crystal; symmetry; case; theory; remark; result
monoclinic Ba3NF3; No. 11; P_N, on 1 of 4 sublattice sites; HSE06 hybrid DFT; -; "lattice constant a 7.724 Å; lattice constant b 4.146 Å; lattice constant c 10.70 Å; mean distance from the doped site to its 6 nearest neighbours 3.026 Å; change in volume per atom 4.763 %"
orthorhombic Al4ZrSiO10; No. 38; -; DFT (PBEsol); doubtful: the cell and its end members may not have kept one structure; energy of mixing from Al2SiO5 and Al2ZrO5 in the Cmcm structure 21.15 meV/atom
LaRhSi3; I4mm; -; r2SCAN-L; -; density of states within about 0.2 eV of the Fermi level 0.365 states/eV per atom
BaIr2Ga3; Cmcm; -; r2SCAN meta-GGA; -; "colour CIELAB (L*) 75; colour CIELAB (a*) 1; colour CIELAB (b*) 4; colour CIELAB (C*) 4"
tetragonal YScFe4B4; No. 123; -; r2SCAN meta-GGA; -; "largest spin moment within a sphere 1.85 μB; best other order less best altermagnet -328 meV per magnetic atom"
tetragonal ZrFePt6; No. 123; -; r2SCAN meta-GGA; -; states at the Fermi level 0.49 per eV per atom
Ga2O3; -; Pt migration by the interstitial mechanism, β-phase, charge +2; RPA+ on r2SCAN's orbitals; this method missed its lab check; migration barrier (along [0 1 0]) 1.36 eV
rhombohedral CsIF2; No. 166; -; DD-r2SCANH; -; computed smallest direct gap 6.254 eV